{"formula": "BaCo3O4", "sg": "Cmmm", "xc": "PET-OMat-S (machine-learned potential)", "unit-cell volume (Z = 2) [Å³]": 250.7, "volume per atom [Å³]": 15.67}
{"formula": "AgCo2Cu", "sg": "P4mm", "xc": "PET-OMat-S (machine-learned potential)", "unit-cell volume [Å³]": 51.50, "number of formula units Z": 1}
{"formula": "211 MAX phase vanadium aluminum carbide", "xc": "DFT-PBEsol", "unit-cell volume (8 atoms) [Å³]": 93.59, "volume per atom [Å³]": 11.70}
{"formula": "trigonal Te", "sg": "P3121", "xc": "DFT-PBE", "unit-cell volume (3 atoms) [Å³]": 104.0}
{"formula": "CdMgP4Pb2", "sg": "I-4", "xc": "PET-MAD-S 1.6 (machine-learned potential)", "unit-cell volume (16 atoms) [Å³]": 429.1, "volume per atom [Å³]": 26.82}
{"formula": "Cr2SbTe", "sg": "P-6m2", "xc": "DFT-PBEsol", "unit-cell volume (Z = 1) [Å³]": 79.65}
{"formula": "InTh", "sg": "P-62m", "xc": "DFT-r2SCAN", "unit-cell volume [Å³]": 398.0, "number of formula units Z": 6}
{"formula": "Cd2SSe", "sg": "P4/mmm", "xc": "MACE-MPA-0 (machine-learned potential)", "unit-cell volume [Å³]": 89.19, "number of formula units Z": 1}